{"compound": "LiCaFeN2", "space_group": "P3m1, trigonal", "method": "r2SCANh", "unit cell volume (Z = 1) [Å³]": 57.15}
{"compound": "Ga4Al4As6BiSb", "space_group": "Pm, monoclinic", "method": "GFN1-xTB (tight binding)", "unit cell volume (16 atoms) [Å³]": 399.3}
{"compound": "BiAsSe3", "space_group": "P21/m, monoclinic", "method": "AM05", "unit cell volume (Z = 2) [Å³]": 276.8}
{"compound": "As4TeO7", "space_group": "P-1, triclinic", "method": "rev-vdW-DF2", "unit cell volume [Å³]": 422.4, "number of atoms in the cell": 24}
{"compound": "Ca2Ag2Ni7Au", "space_group": "Pm, monoclinic", "method": "r2SCAN", "unit cell volume (Z = 1) [Å³]": 174.3}
{"compound": "Cd2InBiO6", "space_group": "R3, rhombohedral", "method": "MACE-MPA-0 (machine-learned potential)", "unit cell volume (hexagonal axes) [Å³]": 415.6, "number of formula units Z": 3}
{"compound": "KRb2TlCl6", "space_group": "R-3, rhombohedral", "method": "HISS", "unit cell volume (hexagonal axes, 30 atoms) [Å³]": 987.4}
{"compound": "RbFe3O5", "space_group": "Fm-3, cubic", "method": "r2SCAN+U", "unit cell volume [Å³]": 2383, "number of atoms in the cell": 144}
{"compound": "FeNiAl2", "space_group": "Fm-3m, cubic", "method": "r2SCAN", "unit cell volume [Å³]": 189.4, "number of atoms in the cell": 16}
{"compound": "Rb2CuCl2F2", "space_group": "I4/mmm", "method": "r2SCAN+U", "unit cell volume (Z = 2) [Å³]": 301.7}
{"compound": "Fe7Pt", "space_group": "Pmmm, orthorhombic", "method": "PBEsol", "unit cell volume [Å³]": 94.32, "number of atoms in the cell": 8, "volume per atom [Å³]": 11.79}
{"compound": "MgScPdIn", "space_group": "F-43m, cubic", "method": "PBEsol", "unit cell volume [Å³]": 299.1, "number of formula units Z": 4}